Calculations on In3AlN4 (space group Pm) with PET-OMAD-S (machine-learned potential) yield a conventional cell volume of 112.9 Å³ and a number of formula units Z of 1.
Calculations on Ba2Ir3Pt (space group C2/c, no. 15) with DFT (PBEsol) yield a cell volume (24 atoms) of 479.1 Å³.
With MACE-MPA-0 (machine-learned potential), we obtain for Li2SnO3 (space group Cmc21) a unit cell volume of 298.5 Å³ and a number of formula units Z of 4.
With PET-OMAD-S (machine-learned potential), we obtain for Cd8S6TeSe (space group Pm) a unit cell volume of 419.3 Å³ and a number of atoms in the cell of 16.